| Crystal | Space group | Theory | Result |
|---|---|---|---|
| Na₆Ge₂O₇ | P4̄2₁m | r²SCAN | conventional cell volume 409.5 Å³; number of formula units Z 2 |
| Hf4ZnO2S | P-6m2 | PBEsol | conventional cell volume (Z = 1) 116.0 Å³ |
| Sb₂Ga₂PAs₃ | Pm | PET-OMat-S (machine-learned potential) | conventional cell volume 225.5 Å³; number of formula units Z 1; volume per atom 28.19 Å³ |
| AlB2-type HfB₂ | - | LDA | conventional cell volume 28.61 Å³; number of formula units Z 1; volume per atom 9.538 Å³ |